With DFT (r2SCAN), we obtain for ε-Cu3Sn [Cmcm, orthorhombic] a vibrational free energy (50 K) of 24 meV/atom, a vibrational free energy (100 K) of 19 meV/atom, a vibrational free energy (200 K) of -4 meV/atom, a vibrational free energy (298 K) of -39 meV/atom, a vibrational free energy (600 K) of -188 meV/atom and a vibrational free energy (1000 K) of -447 meV/atom.
With r2SCAN+U, we obtain for CaCoSi4O10 [Ccce, orthorhombic] a vibrational free energy (50 K) of 92 meV/atom, a vibrational free energy (100 K) of 91 meV/atom, a vibrational free energy (200 K) of 83 meV/atom, a vibrational free energy (298 K) of 69 meV/atom, a vibrational free energy (600 K) of -5 meV/atom and a vibrational free energy (1000 K) of -155 meV/atom.
With r2SCAN+rVV10, we obtain for NbSeI [R3m, rhombohedral] a vibrational free energy (50 K) of 28 meV/atom, a vibrational free energy (100 K) of 23 meV/atom, a vibrational free energy (200 K) of 2 meV/atom, a vibrational free energy (298 K) of -31 meV/atom, a vibrational free energy (600 K) of -173 meV/atom and a vibrational free energy (1000 K) of -422 meV/atom.
With DFT (r2SCAN), we obtain for Ag2MgF8 [P21/c] a vibrational free energy (50 K) of 53 meV/atom, a vibrational free energy (100 K) of 50 meV/atom, a vibrational free energy (200 K) of 37 meV/atom, a vibrational free energy (298 K) of 15 meV/atom, a vibrational free energy (600 K) of -91 meV/atom and a vibrational free energy (1000 K) of -288 meV/atom.
With r2SCAN+U, we obtain for SrMn2F6 [P-31m] a vibrational free energy (50 K) of 42 meV/atom, a vibrational free energy (100 K) of 39 meV/atom, a vibrational free energy (200 K) of 24 meV/atom, a vibrational free energy (298 K) of -1 meV/atom, a vibrational free energy (600 K) of -117 meV/atom and a vibrational free energy (1000 K) of -329 meV/atom.
With DFT (r2SCAN), we obtain for K3Sc3SnS8 [R-3m, rhombohedral] a vibrational free energy (50 K) of 36 meV/atom, a vibrational free energy (100 K) of 33 meV/atom, a vibrational free energy (200 K) of 17 meV/atom, a vibrational free energy (298 K) of -9 meV/atom, a vibrational free energy (600 K) of -131 meV/atom and a vibrational free energy (1000 K) of -353 meV/atom.
With DFT (r2SCAN), we obtain for GdPt2Si2 [P4/nmm, tetragonal] a vibrational free energy (50 K) of 33 meV/atom, a vibrational free energy (100 K) of 29 meV/atom, a vibrational free energy (200 K) of 8 meV/atom, a vibrational free energy (298 K) of -23 meV/atom, a vibrational free energy (600 K) of -159 meV/atom and a vibrational free energy (1000 K) of -399 meV/atom.
With DFT (r2SCAN), we obtain for Cu2MgSiSe2S2 [Fmm2] a vibrational free energy (50 K) of 39 meV/atom, a vibrational free energy (100 K) of 35 meV/atom, a vibrational free energy (200 K) of 18 meV/atom, a vibrational free energy (298 K) of -9 meV/atom, a vibrational free energy (600 K) of -133 meV/atom and a vibrational free energy (1000 K) of -357 meV/atom.
Calculations on B1 scandium monoantimonide with r2SCAN+rVV10 yield a vibrational free energy (50 K) of 28 meV/atom, a vibrational free energy (100 K) of 24 meV/atom, a vibrational free energy (200 K) of 4 meV/atom, a vibrational free energy (298 K) of -27 meV/atom, a vibrational free energy (600 K) of -167 meV/atom and a vibrational free energy (1000 K) of -411 meV/atom.
Calculations on Sn5Se6 [C2/m, monoclinic] with r2SCAN+rVV10 yield a vibrational free energy (50 K) of 16 meV/atom, a vibrational free energy (100 K) of 8 meV/atom, a vibrational free energy (200 K) of -22 meV/atom, a vibrational free energy (298 K) of -65 meV/atom, a vibrational free energy (600 K) of -240 meV/atom and a vibrational free energy (1000 K) of -532 meV/atom.
Calculations on monoclinic silicon diphosphate with DFT (r2SCAN) yield a vibrational free energy (50 K) of 109 meV/atom, a vibrational free energy (100 K) of 109 meV/atom, a vibrational free energy (200 K) of 104 meV/atom, a vibrational free energy (298 K) of 95 meV/atom, a vibrational free energy (600 K) of 39 meV/atom and a vibrational free energy (1000 K) of -85 meV/atom.
With r2SCAN+rVV10, we obtain for BiTe [P-3m1] a vibrational free energy (50 K) of 13 meV/atom, a vibrational free energy (100 K) of 3 meV/atom, a vibrational free energy (200 K) of -33 meV/atom, a vibrational free energy (298 K) of -80 meV/atom, a vibrational free energy (600 K) of -271 meV/atom and a vibrational free energy (1000 K) of -584 meV/atom.
Calculations on Cu2MnSiTe4 [I-42m, tetragonal] with r2SCAN+rVV10 yield a vibrational free energy (50 K) of 26 meV/atom, a vibrational free energy (100 K) of 20 meV/atom, a vibrational free energy (200 K) of -4 meV/atom, a vibrational free energy (298 K) of -39 meV/atom, a vibrational free energy (600 K) of -190 meV/atom and a vibrational free energy (1000 K) of -450 meV/atom.
Calculations on Pb6SeS5 [C2/m, monoclinic] with r2SCAN+rVV10 yield a vibrational free energy (50 K) of 18 meV/atom, a vibrational free energy (100 K) of 9 meV/atom, a vibrational free energy (200 K) of -22 meV/atom, a vibrational free energy (298 K) of -64 meV/atom, a vibrational free energy (600 K) of -240 meV/atom and a vibrational free energy (1000 K) of -532 meV/atom.
Calculations on LaVGe3 [P6_3/mmc, hexagonal] with DFT (r2SCAN) yield a vibrational free energy (50 K) of 30 meV/atom, a vibrational free energy (100 K) of 27 meV/atom, a vibrational free energy (200 K) of 8 meV/atom, a vibrational free energy (298 K) of -22 meV/atom, a vibrational free energy (600 K) of -156 meV/atom and a vibrational free energy (1000 K) of -393 meV/atom.
Calculations on Rb3AuGe4 [Pmmn, orthorhombic] with DFT (r2SCAN) yield a vibrational free energy (50 K) of 17 meV/atom, a vibrational free energy (100 K) of 8 meV/atom, a vibrational free energy (200 K) of -25 meV/atom, a vibrational free energy (298 K) of -69 meV/atom, a vibrational free energy (600 K) of -249 meV/atom and a vibrational free energy (1000 K) of -548 meV/atom.